crystal & space group & functional & σ_abs/V for a small spherical nanoparticle in water at λ = 400–700 nm [μm²/μm³] & σ_abs/V for a small spherical nanoparticle in water at λ = 700–1350 nm [μm²/μm³] \\
\hline
Y2ScCBi & P4/mmm & r2SCAN meta-GGA & 17 & 9.5 \\
tetragonal Ga3 Ir4 Sc1 & P4/mmm & r2SCAN meta-GGA & 11 & 6.5 \\
orthorhombic Al5 Ir2 Y1 & Immm & r2SCAN meta-GGA & 18 & 5.1 \\
rhombohedral Sn5 Te6 & R-3m & r2SCAN+rVV10 & 9.4 & 3.4 \\
orthorhombic Al4 Pt1 Sr1 & Cmcm & r2SCAN meta-GGA & 17 & 4.3 \\
Sc5GaAl2 & I4/mcm & r2SCAN meta-GGA & 22 & 6.1 \\
PdGeSe & Pca21 & r2SCAN meta-GGA & 9.6 & 2.3 \\
cubic Au1 Ba3 Ca1 & Pm-3m & r2SCAN meta-GGA & 69 & 5.7 \\
hexagonal Au2 La1 Pt3 & P6/mmm & r2SCAN meta-GGA & 17 & 4.3 \\
tetragonal Cr1 Ru4 Ti5 & P4/mmm & r2SCAN meta-GGA & 6.9 & 3.4 \\
MgCoGa4 & Pmma & r2SCAN meta-GGA & 8.1 & 3.2 \\
tetragonal Ni1 Sn1 Sr1 & P4/nmm & r2SCAN meta-GGA & 26 & 8.5 \\